Simulation summary

Y₄N₂S₃ (Pnnm, #58), N_{S} defect, Wyckoff site 2a, x = 0, y = 0, z = 0 | r2SCAN with HSE06 band edges | transition level ε(3+/2+) measured down from the CBM: 1.91 eV | transition level ε(2+/1+) measured from the VBM: 0.87 eV | transition level ε(2+/1+) measured down from the CBM: 1.26 eV | transition level ε(1+/1-) measured from the VBM: 0.93 eV | transition level ε(1+/1-) measured down from the CBM: 1.19 eV
Ba₂MgB₆O₁₂ (R3̄, #148), Oᵢ defect | r2SCAN with HSE06 band edges (remark: further charges may be stable) | transition level ε(2+/1+) measured down from the CBM: 7.19 eV | transition level ε(1+/0) measured from the VBM: 0.36 eV | transition level ε(1+/0) measured down from the CBM: 6.83 eV
Ge(SeO3)2 (Pa-3), N on O's site | r2SCAN with HSE06 band edges | transition level ε(3+/2+) measured down from the CBM: 4.31 eV | transition level ε(0/1-) measured from the VBM: 2.58 eV | transition level ε(0/1-) measured down from the CBM: 2.51 eV
magnesium imide (P6/m, #175), Mn_{Mg} defect, 6j, frac. coords. 0.07 0.43 0 | r2SCAN with HSE06 band edges | transition level ε(2+/1+) measured down from the CBM: 3.00 eV | transition level ε(1+/0) measured from the VBM: 1.48 eV | transition level ε(1+/0) measured down from the CBM: 2.03 eV